{"compound": "GdO3Ti", "space_group": "Pnma, #62", "system": "bands: r2scan, kelvin: 600", "method": "r2SCAN+DMFT on the frontier bands at 600 K", "instantaneous local magnetic moment along one axis from DMFT on the frontier bands [μ_B]": 1}